GFN1-xTB (tight binding) predicts that 3R-MoSe2 (R3m) (remark: doubtful: it relaxed to a cell whose proportions differ from the given one's by over 8%) has a unit cell volume (hexagonal axes, Z = 3) of 181.6 Å³.
PET-OMat-S (machine-learned potential) gives Na2GeBr3Cl2I (Cm) a unit cell volume (Z = 2) of 593.3 Å³.
rVV10 predicts that ordered BiYTe1.5S1.5 (Pm) has a unit cell volume (10 atoms) of 308.7 Å³.
r2SCAN+SOC gives La3GeTe2 (P-3m1) a unit cell volume (Z = 1) of 200.5 Å³ and a volume per atom of 33.41 Å³.